Calculated properties

LiBaMnO3 [Cmcm]
functional: r2SCAN+U
unit-cell volume (Z = 4): 306.2 Å³

HfTi3CrC5 [#160]
functional: OFR2
unit-cell volume (hexagonal axes, 30 atoms): 304.5 Å³

BaSr2Cl6 [#174]
functional: PET-OMat-S (machine-learned potential)
unit-cell volume: 247.1 Å³
number of formula units Z: 1

MgHgSe2 [C2/m]
functional: r2SCAN-L
unit-cell volume: 203.6 Å³
number of formula units Z: 2

LiRuF4 [P21/c]
functional: r2SCAN meta-GGA
unit-cell volume (12 atoms): 133.7 Å³
volume per atom: 11.14 Å³

Gd2Os2O11 [#139]
functional: r2SCAN meta-GGA
unit-cell volume: 443.7 Å³
number of atoms in the cell: 30

CaLaCu4 [#191]
functional: r2SCAN meta-GGA
unit-cell volume: 120.5 Å³
number of formula units Z: 1
volume per atom: 20.09 Å³

Y4As3S [#65]
functional: HISS
unit-cell volume (16 atoms): 378.0 Å³

CdSb [#61]
functional: LAK
unit-cell volume: 512.6 Å³
number of formula units Z: 8

LiIO3 [#173]
functional: DFT (PBEsol)
unit-cell volume (10 atoms): 128.3 Å³

FrCsNaSb [#164]
functional: B1WC
unit-cell volume (8 atoms): 359.9 Å³
volume per atom: 44.99 Å³

CdZnS2 [#156]
functional: PET-MAD-S 1.6 (machine-learned potential)
unit-cell volume: 89.50 Å³
number of formula units Z: 1

Sr3Ti2O7 [#25]
functional: r2SCAN+U
unit-cell volume: 506.9 Å³
number of formula units Z: 3

Hf5ScRh4 [#123]
functional: PET-OMat-S (machine-learned potential)
unit-cell volume: 184.9 Å³
number of formula units Z: 1
volume per atom: 18.49 Å³

Ba2MgAs2 [Cmc21]
functional: PET-MAD-S 1.6 (machine-learned potential)
unit-cell volume (Z = 4): 654.8 Å³
volume per atom: 32.74 Å³

CdBi2S4 [#166]
functional: MACE-MPA-0+D3(BJ) (machine-learned potential)
unit-cell volume (hexagonal axes, 21 atoms): 506.6 Å³